Computed values

Li5MgPb3 (space group P63/mcm), (11-22) surface / r2SCAN meta-GGA / work function 3.57 eV
lanthanum palladium gallium germanide (La3PdGa3Ge2) (space group P-62m), (10-10) face, film 18.8 angstroms in thickness / HSE06 hybrid DFT / work function 2.54 eV